DFT results

Calculations on glassy germanium-antimony-sulfur (21 at.% Ge, 29 at.% Sb and 50 at.% S) with r2SCAN+rVV10 (remark: a learned potential made the glass) yield an optical relative permittivity ε_opt of 9.52 and a static permittivity εs of 18.7.
With r2SCAN+rVV10, we obtain for amorphous Ge27Si5Se47Te21 (remark: a learned potential made the glass) an optical relative permittivity ε_opt of 7.56 and a static permittivity εs of 11.9.
Calculations on glassy Al₃₉.₈La₄.₉O₃₁.₅N₂₃.₈ with r2SCAN+rVV10 (remark: a learned potential made the glass) yield an optical relative permittivity ε_opt of 3.69 and a static permittivity εs of 11.2.
With r2SCAN+rVV10, we obtain for glassy Si₄₂O₅.₈N₅₂.₂ (remark: a learned potential made the glass) an optical relative permittivity ε_opt of 3.99 and a static permittivity εs of 8.30.